First-principles data

| crystal | symmetry | case | method | result |
|---|---|---|---|---|
| Pd6Ga2P | P-62m | - | r²SCAN | optical dielectric constant (real part, 633 nm) 8.9; imaginary relative permittivity (2nk) at 633 nm 26 |
| NaCo(HCO2)3 | C2 | - | r2SCAN+U | mean Bader basin volume V$_{Bader}$ of Na 8.0 Å3; mean Bader basin volume V$_{Bader}$ of Co 9.6 Å3; mean Bader basin volume V$_{Bader}$ of H 7.8 Å3; mean Bader basin volume V$_{Bader}$ of C 6.5 Å3; mean Bader basin volume V$_{Bader}$ of O 16.3 Å3 |
| tetragonal BaTe$_{2}$(101) covered by trigonal Mg$_{3}$Nb$_{6}$O$_{11}$(10-10) | - | - | r2SCAN+rVV10 | ideal work of separation 1.48 J/m²; shortest distance across the interface 2.60 Å; interface dipole potential -0.60 eV |
| CsRbTeF$_{6}$ | P3 | (0001) biaxial strain, ε = +1% | SevenNet-l3i5 (machine-learned potential) | strain energy E$_{s}$ 0.454 meV/atom; ⟨σ$_{∥}$⟩ (tension positive) 0.362 GPa |
| Mg$_{5}$Ag$_{3}$ | I4/mmm | - | r²SCAN | PDOS(E$_{F}$) of silver 4d orbitals per eV per atom of Ag 0.020 |
| Zr$_{2}$FeCoIr$_{2}$Al$_{2}$ | P-4m2 | - | r²SCAN | PDOS(E$_{F}$) of zirconium 4d orbitals per eV per atom of Zr 0.14; PDOS(E$_{F}$) of iron 3d orbitals per eV per atom of Fe 0.12; PDOS(E$_{F}$) of cobalt 3d orbitals per eV per atom of Co 0.18; PDOS(E$_{F}$) of iridium 5d orbitals per eV per atom of Ir 0.11; PDOS(E$_{F}$) of aluminum 3p orbitals per eV per atom of Al 0.11 |
| Ti$_{3}$S | Cmcm | - | r²SCAN | modulus of rigidity (G) 79.7 GPa; Young's modulus 203 GPa; transverse contraction ratio 0.27; ρ$_{calc}$ 4.86 g/cc; incompressibility K 148 GPa; universal elastic anisotropy (A$_{U}$) 0.15 |
| BiNiTe | P2$_{1}$3 | - | r²SCAN | modulus of rigidity (G) 43.8 GPa; Young's modulus 111 GPa; transverse contraction ratio 0.27; ρ$_{calc}$ 9.70 g/cc; incompressibility K 80.9 GPa; universal elastic anisotropy (A$_{U}$) 0.08 |
| Y$_{5}$As$_{2}$O$_{10}$Br | C2/m | - | r²SCAN | m$_{e}$* at 4° from the ab-plane normal 0.94 mₑ; electron effective mass along [010] 1.2 mₑ; effective mass of electrons at an angle of 4° to the crystallographic a axis 5.5 mₑ |
| YBiSe3 | R3m | at 300 K | r2SCAN+rVV10 | median mean free path of heat carriers 40 nm; κ-weighted median phonon speed 1.7 km s⁻¹; median relaxation time of heat-carrying phonons 20 ps |
| Ru$_{2}$Rh$_{4}$InGa$_{5}$ | I4/mmm | - | HISS | DOS near E$_{F}$ (about ±0.4 eV) 0.164 states/eV per atom; excess enthalpy over a mechanical mixture of P4/mmm RuRh$_{2}$Ga$_{3}$ and P4/mmm RuRh$_{2}$In$_{3}$ 23.60 meV/atom |
| KPdHCl$_{6}$ | P-1 | - | r2SCAN+rVV10 | electric field gradient (EFG) V$_{zz}$ at potassium nuclei 1.18 ×10²¹ V/m²; asymmetry parameter η of the K EFG tensor 0.91; modulus of the potassium nuclear quadrupole coupling e²Qq/h 1.72 MHz; maximum potassium nuclear quadrupole resonance (NQR) frequency 0.974 MHz; electric field gradient (EFG) V$_{zz}$ at hydrogen nuclei 0.52 ×10²¹ V/m²; asymmetry parameter η of the H EFG tensor 0.34 |